Calculated properties

G0W0 from HSE06 with spin-orbit coupling run on Sn2In2BaAs2 in R-3m, rhombohedral, start: HSE06 finished: class margin from G₀W₀ quasiparticle energies = 0.00 eV, E_inv (G0W0, negative for inverted bands) = -0.35 eV, lasting inversion energy from one-shot GW = 0.00 eV